Calculated properties

At the r2SCAN+rVV10 level, Sc$_{3}$PbO (Pm$\bar{3}$m) shows a volume of the conventional unit cell of 87.90 Å³ and a number of atoms in the cell of 5.

At the PET-MAD-S 1.6 (machine-learned potential) level, Pb$_{2}$CdS$_{2}$Se (Immm) shows a volume of the conventional unit cell of 303.4 Å³, a number of formula units Z of 2 and a volume per atom of 25.29 Å³.

According to PBEsol, LiSrH2Br (P4/nmm) has a volume of the conventional unit cell of 181.8 Å³ and a number of atoms in the cell of 10.

According to PBEsol, KNa$_{2}$H$_{3}$Cl$_{6}$ (C2/m) has a volume of the conventional unit cell (Z = 2) of 603.6 Å³.

According to PBE, HgInAl (F-43m) has a volume of the conventional unit cell of 302.8 Å³, a number of formula units Z of 4 and a volume per atom of 25.24 Å³.

According to r2SCAN+U+rVV10, ZnFeInO$_{4}$ (P2/m) has a volume of the conventional unit cell (14 atoms) of 164.8 Å³.

At the EAM (force field) level, Fe2CoNi (R3m) shows a volume of the conventional unit cell (hexagonal axes) of 135.9 Å³ and a number of formula units Z of 3.

At the HSE06 level, Pt$_{3}$Au (Cmmm) shows a volume of the conventional unit cell of 125.5 Å³ and a number of atoms in the cell of 8.

At the HISS+SOC level, GaAl3P3Sb (R3m) shows a volume of the conventional unit cell (hexagonal axes, 24 atoms) of 532.4 Å³ and a volume per atom of 22.18 Å³.

At the r2SCAN level, SiSn (R3m) shows a volume of the conventional unit cell (hexagonal axes) of 812.9 Å³, a number of formula units Z of 15 and a volume per atom of 27.10 Å³.

According to PBEsol, LiAuSi$_{2}$ (P$\bar{6}$m2) has a volume of the conventional unit cell of 117.0 Å³ and a number of formula units Z of 1.

According to r2SCAN, Zr$_{2}$B$_{3}$ (Cmcm) has a volume of the conventional unit cell of 231.4 Å³, a number of formula units Z of 4 and a volume per atom of 11.57 Å³.

At the rVV10 level, Pt$_{4}$ZrS$_{5}$Se$_{5}$ (P3m1) shows a volume of the conventional unit cell of 320.0 Å³ and a number of atoms in the cell of 15.

According to r2SCAN, CoNi$_{4}$ (I4/m) has a volume of the conventional unit cell (10 atoms) of 105.4 Å³.

At the r2SCAN level, KPd$_{4}$Tl$_{6}$ (I$\bar{4}$2m) shows a volume of the conventional unit cell of 535.7 Å³ and a number of atoms in the cell of 22.

According to LDA, ordered PbS$_{0.25}$Se$_{0.75}$ (Imm2) has a volume of the conventional unit cell of 524.3 Å³ and a number of atoms in the cell of 16.